First-principles data

Q: What does r2SCAN meta-GGA give for Zr2CO (C2/c)?
A: The plasma frequency is 4.93 eV, the rms Fermi velocity is 6.29 ×10⁵ m/s, the resistivity times mean free path is 13.9 ×10⁻¹⁶ Ω m², the lowest plasma frequency is 3.20 eV, the highest plasma frequency is 6.09 eV and the resistivity times mean free path along best axis is 10.0 ×10⁻¹⁶ Ω m².

Task: estimate the r2SCAN meta-GGA result for BaRh3Si2 (barium rhodium silicide) (P6/mmm).
Answer: plasma frequency 4.24 eV, rms Fermi velocity 6.88 ×10⁵ m/s, resistivity times mean free path 19.9 ×10⁻¹⁶ Ω m², lowest plasma frequency 2.34 eV, highest plasma frequency 6.55 eV and resistivity times mean free path along best axis 9.02 ×10⁻¹⁶ Ω m²

Q: What does r2SCAN+U give for EuNpP2O8 (P-1)?
A: The plasma frequency is 0.32 eV, the rms Fermi velocity is 0.21 ×10⁵ m/s, the resistivity times mean free path is 114 ×10⁻¹⁶ Ω m², the lowest plasma frequency is 0.20 eV, the highest plasma frequency is 0.43 eV and the resistivity times mean free path along best axis is 73.3 ×10⁻¹⁶ Ω m².

Q: What does r2SCAN meta-GGA give for Zr5Fe4Au (P4/mmm)?
A: The plasma frequency is 3.62 eV, the rms Fermi velocity is 3.41 ×10⁵ m/s, the resistivity times mean free path is 14.6 ×10⁻¹⁶ Ω m², the lowest plasma frequency is 1.94 eV, the highest plasma frequency is 4.21 eV and the resistivity times mean free path along best axis is 10.8 ×10⁻¹⁶ Ω m².

Task: estimate the r2SCAN meta-GGA result for Zr2CoGe (zirconium cobalt germanide) (Pmn21).
Answer: plasma frequency 2.24 eV, rms Fermi velocity 1.97 ×10⁵ m/s, resistivity times mean free path 21.2 ×10⁻¹⁶ Ω m², lowest plasma frequency 1.69 eV, highest plasma frequency 2.60 eV and resistivity times mean free path along best axis 15.2 ×10⁻¹⁶ Ω m²

Task: estimate the r2SCAN meta-GGA result for SmRu2Si2 (samarium ruthenium silicide) (I4/mmm).
Answer: plasma frequency 4.79 eV, rms Fermi velocity 5.93 ×10⁵ m/s, resistivity times mean free path 13.6 ×10⁻¹⁶ Ω m², lowest plasma frequency 4.13 eV, highest plasma frequency 5.88 eV and resistivity times mean free path along best axis 9.53 ×10⁻¹⁶ Ω m²

Task: estimate the r2SCAN meta-GGA result for Gd (R-3m).
Answer: plasma frequency 2.44 eV, rms Fermi velocity 3.22 ×10⁵ m/s, resistivity times mean free path 28.0 ×10⁻¹⁶ Ω m², lowest plasma frequency 1.47 eV, highest plasma frequency 2.80 eV and resistivity times mean free path along best axis 21.4 ×10⁻¹⁶ Ω m²

Q: What does r2SCAN meta-GGA give for intermetallic Pt12CuZn3 (P4/mmm)?
A: The plasma frequency is 5.43 eV, the rms Fermi velocity is 4.45 ×10⁵ m/s, the resistivity times mean free path is 8.34 ×10⁻¹⁶ Ω m², the lowest plasma frequency is 5.22 eV, the highest plasma frequency is 5.53 eV and the resistivity times mean free path along best axis is 7.95 ×10⁻¹⁶ Ω m².

Q: What does r2SCAN meta-GGA give for Ca5Ge2Si (I4/mcm)?
A: The plasma frequency is 0.78 eV, the rms Fermi velocity is 1.83 ×10⁵ m/s, the resistivity times mean free path is 180 ×10⁻¹⁶ Ω m², the lowest plasma frequency is 0.75 eV, the highest plasma frequency is 0.80 eV and the resistivity times mean free path along best axis is 162 ×10⁻¹⁶ Ω m².

Q: What does r2SCAN meta-GGA give for intermetallic Y3Ga (Immm)?
A: The plasma frequency is 3.11 eV, the rms Fermi velocity is 3.56 ×10⁵ m/s, the resistivity times mean free path is 19.0 ×10⁻¹⁶ Ω m², the lowest plasma frequency is 2.64 eV, the highest plasma frequency is 3.58 eV and the resistivity times mean free path along best axis is 15.3 ×10⁻¹⁶ Ω m².

Task: estimate the r2SCAN+rVV10 result for Ca3Sb4 (calcium antimonide) (Fdd2).
Answer: plasma frequency 1.28 eV, rms Fermi velocity 2.58 ×10⁵ m/s, resistivity times mean free path 90.1 ×10⁻¹⁶ Ω m², lowest plasma frequency 0.39 eV, highest plasma frequency 1.78 eV and resistivity times mean free path along best axis 46.0 ×10⁻¹⁶ Ω m²

Q: What does r2SCAN+rVV10 give for K2LiCrSe4 (potassium lithium chromium selenide) (Fddd)?
A: The plasma frequency is 0.91 eV, the rms Fermi velocity is 1.77 ×10⁵ m/s, the resistivity times mean free path is 112 ×10⁻¹⁶ Ω m², the lowest plasma frequency is 0.34 eV, the highest plasma frequency is 1.32 eV and the resistivity times mean free path along best axis is 52.6 ×10⁻¹⁶ Ω m².